With DFT-r2SCAN, we obtain for V₄GaC₂P (P6̄m2) a unscreened plasma energy of free electrons of 3.18 eV, a least unscreened plasma energy over polarisations of 1.96 eV, a lowest plasmon of 22.26 eV, a sunlight absorbed by an opaque piece of 46 %, a daylight through a 10 nm film of 21 % and a width of hyperbolic range of 0.00 eV.

Calculations on Y16MnGa15O48 (P1) with r2SCANh (remark: the magnetic order is undecided) yield a net magnetic moment of 0.05 μB per atom.

With DFT-r2SCAN, we obtain for A15 Nb₃Pb a spin polarisation at Fermi level of -16 %.

Calculations on Sr₂NiAsO₆ (Fm3̄m) with r2SCAN+U yield a net magnetic moment of 0.30 μB per atom.

With r2SCAN+rVV10, we obtain for calcium gold antimonide (Ca₂Au₂Sb) (Immm) an interband ε2 (3 eV) of 8.8 and an interband ε2 (5 eV) of 6.3.

With r2SCAN+D3(BJ), we obtain for C₆H₄IN₃ (Fdd2) a formation energy of 0.09 eV per atom.

Calculations on SnSO₄ (P1̄) with r2SCAN + spin-orbit coupling yield a valence spin splitting of 0.00 meV, a valence spin splitting coefficient α of 0.00 eV Å, a conduction spin splitting of 0.00 meV and a conduction spin splitting coefficient α of 0.00 eV Å.

Calculations on rubidium lithium plutonium sulfide (RbLiPuS₃) (P2₁/m) with r2SCAN+rVV10 yield a mean electron effective mass of 14.00 electron masses.